Calculated properties

Crystal & Space group & Theory & Offset of the lowest direct gap above the band gap calculated with DD-RSH-CAM [eV] \\
\hline
post-aragonite strontium carbonate & No. 59 & DD-RSH-CAM with spin-orbit coupling & 0.12 \\
cubic perovskite BZO & - & DD-RSH-CAM with spin-orbit coupling & 0.30 \\
Ca$_{3}$La(CN$_{2}$)$_{2}$F$_{5}$ & No. 8 & DD-RSH-CAM with spin-orbit coupling & 0.27 \\
phoenicochroite (lead chromate oxide) & - & DD-RSH-CAM with spin-orbit coupling & 0.35 \\
MgTe & Fm-3m & DD-RSH-CAM with spin-orbit coupling & 2.03 \\
gallium borate & No. 63 & DD-RSH-CAM with spin-orbit coupling & 0.21 \\
PbMgSi$_{2}$O$_{6}$ & No. 15 & DD-RSH-CAM with spin-orbit coupling & 0.00 \\
ordered Cd$_{0.8}$Zn$_{0.2}$Te & No. 82 & DD-RSH-CAM with spin-orbit coupling & 0.00 \\